Calculated properties

Task: estimate the r²SCAN result for CrWO4 (Cmmm).
Answer: volume 10.5 Å³ per atom

Task: estimate the HSE result for Sc₆C₂I₁₁ (P1̄).
Answer: sizes of the largest moments within atomic spheres (Sc) 0.15 μB

Task: estimate the r²SCAN result for the (013) surface of Ni2RhIr2 (Immm).
Answer: work function 4.94 eV

Q: What does HSE give for CsNaRuCl₆ (C2)?
A: The calculated band gap is 1.89 eV.

Q: What does r²SCAN give for ZrCrAl₆ (P4/mmm)?
A: The bulk modulus is 105 GPa.

Task: estimate the r²SCAN result for TiMo₃ (Immm).
Answer: spin polarisation of the current, negative for the minority spin 0.00 %, lowest plasma frequency of any direction 5.15 eV, highest plasma frequency of any direction 6.66 eV, resistivity times mean free path 8.9 10⁻¹⁶ Ω m², resistivity times mean free path, along the best axis 7.4 10⁻¹⁶ Ω m² and resistivity times mean free path, along the worst axis 11.5 10⁻¹⁶ Ω m²

Task: estimate the OFR2 result for Au₇Ge (Fm3̄m).
Answer: formation energy 0.07 eV per atom

Q: What does MACE-MPA-0 (machine-learned potential) give for Al₂AsSb (P3m1) (+1% equibiaxial strain in (0001))?
A: The energy relative to the unstrained cell is 1.879 meV/atom and the mean in-plane stress, positive in tension is 1.117 GPa.

Q: What does MACE-MPA-0 (machine-learned potential) give for In₅AlP₂As₄ (R3)?
A: The shear modulus (Hill average) is 25.63 GPa, the Young's modulus (Hill average) is 67.31 GPa, the elastic constant C11 is 96.38 GPa, the elastic constant C12 is 50.95 GPa, the elastic constant C13 is 32.94 GPa and the elastic constant C33 is 113.7 GPa.

Q: What does rev-vdW-DF2 give for PdGa₂F₈ (C2/m) (at 1 GPa)?
A: The volume is 11.8 Å³ per atom.

Q: What does r²SCAN give for Hf₃Mn₃Ge₂Si (P6̄2m)?
A: The electrons per atom (filled shells, Hf 5d) is 3.2, the band centre from the Fermi level (filled shells, Hf 5d) is -2.40 eV, the electrons per atom (filled shells, Mn 3d) is 5.7, the band centre from the Fermi level (filled shells, Mn 3d) is -2.50 eV, the electrons per atom (filled shells, Ge 4s) is 1.3 and the band centre from the Fermi level (filled shells, Ge 4s) is -9.47 eV.

Q: What does r²SCAN+U give for NiCr₃(OH)₆Cl₂ (R3̄m)?
A: The effective density of valence states at 300 K is 2.2e+21 per cm³, the distance to the next valence band of its spin is 0.00 eV and the distance to the valence top of the other spin is 2.25 eV.

Task: estimate the r²SCAN result for SrZnAsF (P4/nmm).
Answer: rms displacement at 298 K (Sr, c) 0.100 Å, rms displacement at 298 K (Sr, perpendicular to c) 0.092 Å, rms displacement at 298 K (Zn, c) 0.114 Å, rms displacement at 298 K (Zn, perpendicular to c) 0.103 Å, rms displacement at 298 K (As, c) 0.095 Å and rms displacement at 298 K (As, perpendicular to c) 0.090 Å

Task: estimate the r²SCAN result for LaSiO (Cmcm).
Answer: shear modulus 40 GPa and Young's modulus 102 GPa

Q: What does r²SCAN give for HoRhGe (Pnma)?
A: The absorption of a small sphere in water (400 to 700 nm) is 15 μm²/μm³ and the absorption of a small sphere in water (700 to 1350 nm) is 6.6 μm²/μm³.

Q: What does r²SCAN give for Sr2B2O5 (P-1)?
A: The shear modulus is 28.6 GPa, the Young's modulus is 75.8 GPa, the Poisson ratio is 0.32, the density is 3.64 g/cm³, the hydrostatic bulk modulus is 64.2 GPa and the universal anisotropy index is 2.7.

Task: estimate the r²SCAN result for CuIn₂Ga₈ (P4/mmm).
Answer: width of hyperbolic range 0.00 eV and mean interband ε2 from 800 to 2500 nm 94

Q: What does rev-vdW-DF2 give for Hf₃Zr₂S₆Te₄ (Cm)?
A: The density of states within about 0.4 eV of the Fermi level is 0.233 states/eV per atom.

Q: What does r²SCAN give for SrRhF₅ (C2/c)?
A: The energy above hull is 48 meV/atom, the cohesive energy is 4.48 eV/atom and the density is 4.15 g/cm³.

Task: estimate the r²SCAN result for La₂Tc₂O₉ (P1̄).
Answer: electron mass (at 14° from a) 5.9 m_e, electron mass (at 9° from [011]) 8.2 m_e and electron mass (at 15° from [01−1]) 17 m_e

Task: estimate the HSE result for Cd₃Zn₅S₄Se₄ (P3m1) (at 4 GPa).
Answer: calculated smallest direct gap 1.872 eV and hole mass (harmonic mean over directions) 0.443 m_e

Task: estimate the r²SCAN result for the 99Ru Mössbauer spectrum of RuPd₄Al₅ (P4/mmm).
Answer: isomer shift against Ru metal (Ru) -0.45 mm/s, quadrupole coupling (Ru) 0.31 mm/s, field gradient Vzz (Ru) 4.03 ×10²¹ V/m² and field gradient's asymmetry (Ru) 0.00

Task: estimate the r²SCAN with HSE06 band edges result for interstitial O in Ba4Ti3O10 (Fmm2).
Answer: transition level above valence band (+2/0) 0.30 eV, transition level below conduction band (+2/0) 3.54 eV, transition level above valence band (0/-2) 2.23 eV and transition level below conduction band (0/-2) 1.61 eV

Q: What does r²SCAN give for TiV₂Ni (P4mm)?
A: The quadrupole coupling size (Ni) is 8.25 MHz and the highest NQR line (Ni) is 4.12 MHz.